Simulation summary

We ran PET-MAD-S 1.6 (machine-learned potential) on MoP in Cmcm, no. 63 and found that its volume of the conventional unit cell (8 atoms) is 110.5 Å³. We ran DFT-r2SCAN on NiRhZnGa in I-4m2, no. 119 and found that its volume of the conventional unit cell is 101.2 Å³ and its number of atoms in the cell is 8. We ran DFT-r2SCAN on Ti4AgC3 in P63/mmc and found that its volume of the conventional unit cell (16 atoms) is 195.2 Å³ and its volume per atom is 12.20 Å³. We ran PET-OMat-S (machine-learned potential) on Li2CPN in Fmm2 and found that its volume of the conventional unit cell (Z = 4) is 372.8 Å³.